DFT results

Rh2HfMg (P4/mmm); DFT (r2SCAN); hyperbolic bandwidth 0.00 eV; mean imaginary dielectric constant ε₂ due to interband transitions at wavelengths of 800 to 2500 nm 46
PtMn2MoN (P4/mmm); DFT (r2SCAN); hyperbolic bandwidth 0.00 eV; mean imaginary dielectric constant ε₂ due to interband transitions at wavelengths of 800 to 2500 nm 36
Zr2Cu4Zn5 (Fmmm); DFT (r2SCAN); hyperbolic bandwidth 0.00 eV; mean imaginary dielectric constant ε₂ due to interband transitions at wavelengths of 800 to 2500 nm 47
YPt4CuAl2 (R-3m); DFT (r2SCAN); hyperbolic bandwidth 0.00 eV; mean imaginary dielectric constant ε₂ due to interband transitions at wavelengths of 800 to 2500 nm 39
Zn2Au2Mg2Sc (R-3m); DFT (r2SCAN); hyperbolic bandwidth 0.00 eV; mean imaginary dielectric constant ε₂ due to interband transitions at wavelengths of 800 to 2500 nm 34
La2Ir5P2 (P4/mmm); DFT (r2SCAN); hyperbolic bandwidth 0.02 eV; mean imaginary dielectric constant ε₂ due to interband transitions at wavelengths of 800 to 2500 nm 39
In5Ag4La2 (Immm); DFT (r2SCAN); hyperbolic bandwidth 0.00 eV; mean imaginary dielectric constant ε₂ due to interband transitions at wavelengths of 800 to 2500 nm 42
SrIrSb (C2/m); r²SCAN+rVV10; hyperbolic bandwidth 0.00 eV; mean imaginary dielectric constant ε₂ due to interband transitions at wavelengths of 800 to 2500 nm 20